According to LDA (VWN), Ru6Zn4SiGe (C2/m, #12) (remark: doubtful: it includes the strain energy of another functional's geometry) has a mixing energy relative to Ru3Zn2Si and Ru3Zn2Ge in the Cmmm structure of 2.268 meV per atom.